{"formula": "ZrTi3Si4", "sg": "Pm", "xc": "r2SCAN", "cell volume [Å³]": 124.3, "number of atoms in the cell": 8}
{"formula": "HfW2MoSi4", "sg": "#6", "xc": "r2SCAN+SOC", "volume of the conventional unit cell [Å³]": 118.0, "number of formula units Z": 1}
{"formula": "Pt4Ni4Ga", "sg": "#139", "xc": "PBEsol", "volume of the unit cell [Å³]": 230.7, "number of atoms in the cell": 18, "volume per atom [Å³]": 12.82}
{"formula": "RbBeAs", "sg": "#194", "xc": "mBEEF", "unit-cell volume (Z = 2) [Å³]": 147.7}
{"formula": "Li5TaO5", "sg": "#12", "xc": "optB88-vdW", "unit cell volume (22 atoms) [Å³]": 219.8}
{"formula": "CaYHfCu4Ge4", "sg": "#44", "xc": "r2SCAN", "volume of the unit cell (22 atoms) [Å³]": 371.4, "volume per atom [Å³]": 16.88}
{"formula": "SrHgSn", "sg": "P63/mmc", "xc": "r2SCAN+rVV10", "volume of the conventional unit cell (Z = 2) [Å³]": 179.8}
{"formula": "Ta12RhAuSb2", "sg": "#25", "xc": "r2SCAN", "volume of the conventional unit cell (Z = 1) [Å³]": 285.5}
{"formula": "Hg2ZnTe3", "sg": "#156", "xc": "r2SCAN", "unit cell volume (6 atoms) [Å³]": 198.0}
{"formula": "In3GaPAs3", "sg": "Cm", "xc": "PBEsol", "unit cell volume [Å³]": 417.1, "number of atoms in the cell": 16}
{"formula": "In2Al2P3Sb", "sg": "#160", "xc": "PBEsol", "volume of the unit cell (hexagonal axes) [Å³]": 598.1, "number of formula units Z": 3}
{"formula": "CsLiTa2O6", "sg": "Fm-3m", "xc": "SevenNet-l3i5 (machine-learned potential)", "cell volume [Å³]": 533.5, "number of formula units Z": 4, "volume per atom [Å³]": 13.34}
{"formula": "W4NbC5", "sg": "Amm2", "xc": "HSEsol", "unit cell volume [Å³]": 206.8, "number of atoms in the cell": 20}
{"formula": "Sr2TiSnO6", "sg": "#123", "xc": "rigid-ion Morse (force field)", "cell volume V [Å³]": 127.8, "number of atoms in the cell": 10}
{"formula": "MnZn2Te3", "sg": "Cm", "xc": "PBE", "volume of the conventional unit cell (12 atoms) [Å³]": 360.0}
{"formula": "SnCu", "sg": "R-3m", "xc": "GAM", "remark": "doubtful: it relaxed to a cell whose proportions differ from the given one's by over 8%", "conventional cell volume (hexagonal axes, Z = 3) [Å³]": 114.5}
{"formula": "Cu2Sn3SiN4", "sg": "#143", "xc": "r2SCAN+rVV10", "unit cell volume [Å³]": 277.4, "number of formula units Z": 2}
{"formula": "Mg3Zn(O2)4", "sg": "#148", "xc": "r2SCAN", "unit cell volume (hexagonal axes) [Å³]": 341.3, "number of formula units Z": 3}
{"formula": "Mn2InTiTe5", "sg": "#143", "xc": "r2SCAN+rVV10", "conventional cell volume (Z = 8) [Å³]": 2223}
{"formula": "SrCdF4", "sg": "I41/a", "xc": "SevenNet-l3i5 (machine-learned potential)", "unit-cell volume [Å³]": 377.1, "number of formula units Z": 4}
{"formula": "TiGaAl", "sg": "#63", "xc": "r2SCAN", "unit cell volume [Å³]": 190.1, "number of atoms in the cell": 12}
{"formula": "ReAl", "sg": "#129", "xc": "r2SCAN", "cell volume [Å³]": 56.44, "number of atoms in the cell": 4}
{"formula": "C2H14N2Nd2O16S4", "sg": "#14", "xc": "r2SCAN+rVV10", "cell volume [Å³]": 812.8, "number of formula units Z": 2, "volume per atom [Å³]": 10.16}
{"formula": "C17H12O5", "sg": "#4", "xc": "r2SCAN+rVV10", "volume of the conventional unit cell (Z = 2) [Å³]": 624.2}
{"formula": "Na4SnSe4", "sg": "P-421c", "xc": "PET-MAD-S 1.6 (machine-learned potential)", "volume of the conventional unit cell (Z = 2) [Å³]": 486.2}
{"formula": "LaCu2", "sg": "#191", "xc": "PW91", "unit-cell volume [Å³]": 62.46, "number of atoms in the cell": 3}
{"formula": "Cd2AsI", "sg": "#122", "xc": "PBEsol+D3", "cell volume V (16 atoms) [Å³]": 499.9}
{"formula": "half-Heusler YPtBi", "xc": "PBE", "volume of the conventional unit cell [Å³]": 309.2, "number of atoms in the cell": 12}
{"formula": "CsY2TlSe4", "sg": "#187", "xc": "PBEsol", "cell volume (Z = 1) [Å³]": 235.7, "volume per atom [Å³]": 29.46}
{"formula": "Ba2Cd2Cu4ZnHg", "sg": "#21", "xc": "PET-MAD-S 1.6 (machine-learned potential)", "unit cell volume (20 atoms) [Å³]": 444.5}
{"formula": "Co3Te4", "sg": "#227", "xc": "r2SCAN", "volume of the conventional unit cell [Å³]": 1225, "number of atoms in the cell": 56, "volume per atom [Å³]": 21.88}
{"formula": "MnPd7Be8", "sg": "#221", "xc": "r2SCAN", "volume of the conventional unit cell [Å³]": 178.1, "number of atoms in the cell": 16}